HSE06 hybrid DFT gives triclinic Ti5O9(SO4) (space group #2) a volume of the unit cell (38 atoms) of 441.2 Å³.

DFT (PBEsol) predicts that monoclinic InGa3N3As (space group #8) has a volume of the unit cell (16 atoms) of 263.8 Å³.

PET-OMat-S (machine-learned potential) gives tetragonal FePtPdNi (space group #119) a volume of the unit cell (8 atoms) of 104.4 Å³ and a volume per atom of 13.05 Å³.

r2SCAN+rVV10 predicts that RbK3Au2Bi2 (space group Pm) has a volume of the unit cell of 281.9 Å³, a number of formula units Z of 1 and a volume per atom of 35.24 Å³.

rev-vdW-DF2 predicts that rhombohedral TiSn2Se6 (space group #148) has a volume of the unit cell (hexagonal axes, 27 atoms) of 666.8 Å³.

HSE06 hybrid DFT predicts that HfZrIr2Co2Cd2 (space group P-4m2) has a volume of the unit cell of 127.2 Å³, a number of formula units Z of 1 and a volume per atom of 15.90 Å³.

HSE06+D3 predicts that rhombohedral MoSeS (space group #160) has a volume of the unit cell (hexagonal axes) of 158.9 Å³, a number of atoms in the cell of 9 and a volume per atom of 17.66 Å³.

DFT (PBEsol) predicts that cubic V7Ge (space group #200) has a volume of the unit cell (Z = 1) of 104.2 Å³.

MACE-MPA-0 (machine-learned potential) gives Pd3Tl2SeS (space group R3m) a volume of the unit cell (hexagonal axes, 21 atoms) of 456.0 Å³.

DFT (PBE) gives tetragonal Cu2CrSnS4 (space group #121) a volume of the unit cell (16 atoms) of 330.9 Å³.

optB88-vdW predicts that Hg6SSe5 (space group R3) has a volume of the unit cell (hexagonal axes, 36 atoms) of 1079 Å³.

r2SCAN+rVV10 gives Se (space group P3221) a volume of the unit cell of 254.1 Å³, a number of atoms in the cell of 9 and a volume per atom of 28.23 Å³.

DFT (PBE) predicts that chalcopyrite MgSiN2 (space group #122) has a volume of the unit cell (Z = 4) of 174.3 Å³.

rigid-ion Morse (force field) gives monoclinic BaSrTi2O6 (space group #6) (remark: doubtful) a volume of the unit cell (10 atoms) of 124.5 Å³.

PET-OMAD-S (machine-learned potential) predicts that hexagonal LiI has a volume of the unit cell of 127.1 Å³ and a number of atoms in the cell of 4.

PET-MAD-S 1.6+D3(BJ) (machine-learned potential) predicts that monoclinic MgHg2Cl6 (space group #12) has a volume of the unit cell of 441.5 Å³ and a number of atoms in the cell of 18.

r2SCAN+U+rVV10 predicts that monoclinic (NH4)2Mn(SO4)F3 (space group #14) has a volume of the unit cell of 705.3 Å³ and a number of atoms in the cell of 76.

PET-OMat-S (machine-learned potential) predicts that cubic RbVBr6 (space group #216) has a volume of the unit cell of 1203 Å³ and a number of atoms in the cell of 32.

DFT-LDA gives rhombohedral PbHg3SeTe3 (space group #160) a volume of the unit cell (hexagonal axes) of 831.5 Å³ and a number of formula units Z of 3.

MACE-MPA-0+D3(BJ) (machine-learned potential) gives tetragonal BaSrCu4O4 (space group #119) a volume of the unit cell of 309.1 Å³ and a number of formula units Z of 2.

r2SCAN meta-GGA gives tetragonal MnNi2Rh5 (space group #139) a volume of the unit cell of 208.3 Å³ and a number of atoms in the cell of 16.

PET-OMAD-S (machine-learned potential) gives trigonal Sc3In2AlN6 (space group #164) a volume of the unit cell (Z = 1) of 133.8 Å³.

r2SCAN+U+rVV10 predicts that monoclinic TlMoOI4 (space group #5) has a volume of the unit cell (14 atoms) of 450.2 Å³.

r2SCAN meta-GGA predicts that PbTeO3 (space group R3c) has a volume of the unit cell (hexagonal axes) of 537.6 Å³, a number of formula units Z of 6 and a volume per atom of 17.92 Å³.